DFT results

1. GeTe2Y3 in P-3m1: HSE06 density of states within about 0.2 eV of the Fermi energy 0.298 states/eV per atom